Computed values

Formula  Space group  Theory  Remark  Result
tetragonal NiCuIn₄  I4/mcm, #140  DFT (r2SCAN)  -  unit cell volume (24 atoms) 463.4 Å³; volume per atom 19.31 Å³
trigonal LiSrBiCl₆  P3̄1c, #163  r2SCAN+rVV10  -  cell volume V 488.7 Å³; number of atoms in the cell 18
LiBC5  Amm2  DFT (PBE)  -  cell volume V (14 atoms) 130.1 Å³; volume per atom 9.291 Å³
rhombohedral Sc₄Co₂RuGa  R3̄m, #166  DFT (r2SCAN)  -  conventional cell volume (hexagonal axes, 24 atoms) 401.8 Å³
tetragonal WRh₆Pt₂Zn  P4/mmm, #123  DFT (r2SCAN)  -  conventional cell volume 283.8 Å³; number of formula units Z 2; volume per atom 14.19 Å³
monoclinic Cu₅Sn₂S₇  C2, #5  DFT (r2SCAN)  -  conventional cell volume (28 atoms) 546.6 Å³
orthorhombic Cs₂Cd₃Te₄  Ibam, #72  r2SCAN-L  -  unit cell volume (Z = 4) 1407 Å³
tetragonal K₈Mg₇InOF₂₃  P4mm, #99  r2SCAN+rVV10  -  volume of the conventional unit cell 510.4 Å³; number of atoms in the cell 40; volume per atom 12.76 Å³
cubic In₃GaSb₄  P4̄3m, #215  PET-OMAD-S (machine-learned potential)  -  cell volume V 263.9 Å³; number of formula units Z 1
tetragonal manganese dioxide  I4₁/amd, #141  DFT (LDA)  not the ground state  volume of the unit cell (12 atoms) 118.8 Å³; volume per atom 9.899 Å³
monoclinic Sn₄SSe₃  Pm, #6  vdW-DF2  -  unit cell volume 266.4 Å³; number of formula units Z 1
NaAlS2  R-3m  DFT (r2SCAN)  -  unit cell volume (hexagonal axes) 213.5 Å³; number of atoms in the cell 12
orthorhombic Mo₂OF₄  Cmmm, #65  r2SCAN+U  -  unit cell volume (Z = 2) 224.3 Å³; volume per atom 16.02 Å³
rhombohedral Sn₂SeO₃  R3̄m, #166  DFT (PBEsol)  -  volume of the unit cell (hexagonal axes) 610.7 Å³; number of atoms in the cell 36
tetragonal La₂Os₄GaCu₃C₂  I4mm, #107  hybrid DFT (HSE06)  -  unit cell volume (24 atoms) 372.7 Å³
Hf2CoRu5B2  P4/mbm  DFT (r2SCAN)  -  cell volume V 260.6 Å³; number of formula units Z 2
tetragonal AgLaZnIn₂  I4mm, #107  DFT (PBEsol)  -  conventional cell volume (Z = 2) 227.9 Å³
MgTiO3  C2/m  rigid-ion Morse (force field)  -  volume of the conventional unit cell 228.3 Å³; number of atoms in the cell 20
RbSeO4  P-1  DFT (PBEsol)  -  unit-cell volume (12 atoms) 226.9 Å³; volume per atom 18.91 Å³
triclinic Li₅Fe₄O₉  P1, #1  r2SCAN+U  -  unit cell volume 196.2 Å³; number of formula units Z 1; volume per atom 10.90 Å³
trigonal FeSc₂O₄(OH)  P3m1, #156  DFT (r2SCAN)  -  unit cell volume (9 atoms) 97.92 Å³
BaIrP  P213  DFT (r2SCAN)  -  cell volume (Z = 4) 274.8 Å³; volume per atom 22.90 Å³
tetragonal BaCa₂LaPd  P4/mmm, #123  DFT (r2SCAN)  -  cell volume (Z = 1) 198.0 Å³
orthorhombic Ca₃Co₂O₅  Pmn2₁, #31  r2SCAN+U  -  volume of the unit cell 1042 Å³; number of formula units Z 8
orthorhombic MgHf₂Ti₃Ni₆  Immm, #71  MACE-MPA-0 (machine-learned potential)  -  volume of the unit cell (24 atoms) 352.3 Å³; volume per atom 14.68 Å³
FeCu3PtPd4  Fmm2  DFT (r2SCAN)  -  unit cell volume 492.5 Å³; number of formula units Z 4
orthorhombic Zr₂TiCo₆Sn₃  Immm, #71  DFT (r2SCAN)  -  unit cell volume 357.0 Å³; number of atoms in the cell 24
orthorhombic indium tantalate  Pnc2, #30  DFT (r2SCAN)  -  unit cell volume (12 atoms) 145.3 Å³; volume per atom 12.10 Å³
LiCaGe  Pnma  DFT (r2SCAN)  -  unit cell volume 257.9 Å³; number of atoms in the cell 12; volume per atom 21.49 Å³
tetragonal ZrMn₃Pd₁₂  P4/mmm, #123  DFT (PBEsol)  -  conventional cell volume (Z = 1) 234.6 Å³; volume per atom 14.66 Å³
tetragonal HfZrN₂O  I4mm, #107  DFT (PBEsol)  doubtful: it relaxed to a cell whose proportions differ from the given one's by over 8%  unit cell volume 173.2 Å³; number of formula units Z 2
Mn2FeAl3  P4/mmm  DFT (r2SCAN)  -  unit cell volume (6 atoms) 79.56 Å³